compound, space group, case, theory, remark, result
ordered chalcopyrite zinc tin phosphide, -, phosphorus vacancy (V_P), r²SCAN with HSE06 band edges, -, donor level (0/+1) above E_v 0.50 eV; donor level (0/+1) below E_c 1.17 eV; acceptor level (−1/0) above E_v 0.93 eV; acceptor level (−1/0) below E_c 0.74 eV
Au₃SnP₇ (gold tin phosphide), "P2₁/m, No. 11", tin vacancy (V_Sn), r²SCAN with HSE06 band edges, further charges may be stable, transition level (−4/−3) above E_v 0.39 eV; transition level (−4/−3) below E_c 0.08 eV
MgCdO₂ (magnesium cadmium oxide), "R3m, No. 160", "nitrogen replacing oxygen (N_O), on the 3a site, fractional coordinates 0, 0, 0.89", r²SCAN with HSE06 band edges, -, donor level (0/+1) above E_v 0.90 eV; donor level (0/+1) below E_c 1.27 eV; acceptor level (−1/0) above E_v 1.98 eV; acceptor level (−1/0) below E_c 0.19 eV
2-manganese tetraphosphide, -, "germanium replacing phosphorus (Ge_P), Wyckoff site 2i, x = 0.4, y = 0.3, z = 0.96", r²SCAN with HSE06 band edges, -, acceptor level (−1/0) above E_v 0.03 eV; acceptor level (−1/0) below E_c 1.50 eV
Ba2CaWO6, I4/m, K on Ba's site, r²SCAN with HSE06 band edges, -, acceptor level (−1/0) above E_v 0.96 eV; acceptor level (−1/0) below E_c 3.36 eV
BaGe4O9, P321, interstitial H, r²SCAN with HSE06 band edges, "The perfect crystal gains by a distortion that a defect or a carrier set off in another calculation, so it is probably unstable at 0 K, and these numbers are for the undistorted form", transition level (−1/+1) above E_v 4.19 eV; transition level (−1/+1) below E_c 1.01 eV
hexagonal gallium nitride, -, boron–lithium complex (B_Ga–Li_Ga), HSE06, -, acceptor level (−1/0) above E_v 0.70 eV; acceptor level (−1/0) below E_c 2.49 eV; double acceptor level (−2/−1) above E_v 1.40 eV; double acceptor level (−2/−1) below E_c 1.80 eV
MgAs₂ (magnesium arsenide), "I4₁22, No. 98", selenium replacing arsenic (Se_As), r²SCAN with HSE06 band edges, -, donor level (0/+1) above E_v 1.24 eV; donor level (0/+1) below E_c 0.25 eV; acceptor level (−1/0) above E_v 1.40 eV; acceptor level (−1/0) below E_c 0.09 eV
Sr₃Co(CN)₃, "P6₃/m, No. 176", silicon replacing nitrogen (Si_N), r²SCAN with HSE06 band edges, further charges may be stable, acceptor level (−1/0) above E_v 0.81 eV; acceptor level (−1/0) below E_c 0.88 eV
KCuS (potassium copper sulfide), "Pnma, No. 62", interstitial sulfur (Sᵢ), r²SCAN+rVV10 with HSE06 band edges, further charges may be stable, acceptor level (−1/0) above E_v 1.46 eV; acceptor level (−1/0) below E_c 1.49 eV; double acceptor level (−2/−1) above E_v 2.51 eV; double acceptor level (−2/−1) below E_c 0.44 eV
MgZnSe₂ (magnesium zinc selenide), "R3m, No. 160", selenium-on-zinc antisite defect (Se_Zn), HSE06, -, double donor level (+1/+2) above E_v 0.29 eV; double donor level (+1/+2) below E_c 2.48 eV; donor level (0/+1) above E_v 0.75 eV; donor level (0/+1) below E_c 2.02 eV; acceptor level (−1/0) above E_v 2.01 eV; acceptor level (−1/0) below E_c 0.76 eV
Zn₂TeSe, "P4̄m2, No. 115", tellurium vacancy (V_Te), r²SCAN+rVV10 with HSE06 band edges, -, transition level (0/+2) above E_v 0.79 eV; transition level (0/+2) below E_c 1.20 eV; transition level (−2/0) above E_v 1.50 eV; transition level (−2/0) below E_c 0.48 eV
Ge₂SeS, "P2₁/m, No. 11", sulfur vacancy (V_S), HSE06, -, transition level (0/+2) above E_v 0.55 eV; transition level (0/+2) below E_c 0.99 eV
In4Sn3O12, P1, "O vacancy, site 1a at 0.57 0.1 0.46", r²SCAN with HSE06 band edges, further charges may be stable, double donor level (+1/+2) above E_v 2.71 eV; double donor level (+1/+2) below E_c 0.04 eV; donor level (0/+1) above E_v 2.74 eV; donor level (0/+1) below E_c 0.01 eV
silicon oxide phosphate (Si₅O(PO₄)₆), "R3̄, No. 148", interstitial silicon (Siᵢ), DD-RSH-CAM, further charges may be stable, transition level (+2/+4) above E_v 2.51 eV; transition level (+2/+4) below E_c 8.41 eV; transition level (0/+2) above E_v 6.29 eV; transition level (0/+2) below E_c 4.63 eV; acceptor level (−1/0) above E_v 8.34 eV; acceptor level (−1/0) below E_c 2.57 eV
antimony sulfide (Sb₂S₃), "P1̄, No. 2", "fluorine replacing sulfur (F_S), Wyckoff site 2i, x = 0.06, y = 0.09, z = 0.38", HSE06, -, donor level (0/+1) above E_v 1.50 eV; donor level (0/+1) below E_c 0.94 eV; acceptor level (−1/0) above E_v 1.65 eV; acceptor level (−1/0) below E_c 0.79 eV